Simulation summary

formula, space group, functional, result
spinel zinc indate, "Fd-3m, #227", PBE, cell volume 742.3 Å³; number of atoms in the cell 56
Sc4C3N, Pm-3m, MACE-MPA-0 (machine-learned potential), cell volume V 100.8 Å³; number of atoms in the cell 8
HfSe6Sn2, "C2/m, #12", optB88-vdW, unit cell volume 487.7 Å³; number of atoms in the cell 18; volume per atom 27.10 Å³
Ca2CuO4Zn, "Cmmm, #65", PBEsol, volume of the unit cell (Z = 2) 188.9 Å³
LiO4Ti2 spinel, -, r2SCAN+D3, volume of the unit cell 582.4 Å³; number of atoms in the cell 56
GaAl2BN4, Pm, PET-MAD-S 1.6 (machine-learned potential), unit cell volume 75.36 Å³; number of atoms in the cell 8; volume per atom 9.421 Å³
CaCl6Cs2Mg, "Fm-3m, #225", r2SCAN+rVV10, unit cell volume 1121 Å³; number of atoms in the cell 40
C2FeLaMo, "I-4m2, #119", TM, volume of the unit cell (10 atoms) 135.1 Å³; volume per atom 13.51 Å³
Al2Ga4P5Sb, "Cm, #8", GFN1-xTB (tight binding), volume of the unit cell 547.6 Å³; number of formula units Z 2; volume per atom 22.82 Å³
Al6CoNi, "P-6m2, #187", PBEsol, volume of the unit cell 111.6 Å³; number of formula units Z 1; volume per atom 13.95 Å³
H4PdSc3, "P4/mmm, #123", r²SCAN, conventional cell volume (8 atoms) 89.44 Å³
ordered In0.5Al0.5P0.5Sb0.5, "Pm, #6", PET-OMat-S (machine-learned potential), unit cell volume (8 atoms) 223.7 Å³